Q: What does r2SCAN meta-GGA give for SnMn₂Ge [Cmcm, No. 63]?
A: The total spin moment per formula unit is 0.00 μB.